Computed values

body-centered cubic palladium / PBE+rVV10L / volume of the conventional unit cell 30.37 Å³ / number of atoms in the cell 2
BaSrY4Cu2O10 in Pmc2_1, #26 / r2SCAN+U / volume of the conventional unit cell (36 atoms) 485.3 Å³
Bi5SbS6 in P3m1, #156 / PBE+D3(BJ) / volume of the conventional unit cell (Z = 1) 315.1 Å³
V4CrIr5 in P4/mmm, #123 / PBEsol / volume of the conventional unit cell 133.1 Å³ / number of atoms in the cell 10